Calculations on NbSeS in P-3m1 with r2SCAN+rVV10 yield a Vzz at the Nb nucleus of -7.15 ×10²¹ V/m², an asymmetry parameter of the electric field gradient at Nb of 0.00, a magnitude of CQ(Nb) of 55.3 MHz, a max. NQR freq. (Nb) of 9.22 MHz, a Vzz at the Se nucleus of -8.11 ×10²¹ V/m² and an asymmetry parameter of the electric field gradient at Se of 0.00.
With r2SCAN+rVV10, we obtain for ordered Hg0.25Cd0.75Se in P-4m2 a B0 of 54 GPa.
Calculations on MnP-type iridium monosilicide in Pnma with DFT (r2SCAN) yield an Ir-d PDOS at the Fermi energy of 0.5017 per eV per Ir atom.
With r2SCAN+rVV10, we obtain for La8SiAs5 in I-4 a La 5d partial density of states at the Fermi level per eV per La atom of 1.44, a La 4f partial density of states at the Fermi level per eV per La atom of 0.15, a Si 3p partial density of states at the Fermi level per eV per Si atom of 0.25, an As 4s partial density of states at the Fermi level per eV per As atom of 0.009 and an As 4p partial density of states at the Fermi level per eV per As atom of 0.15.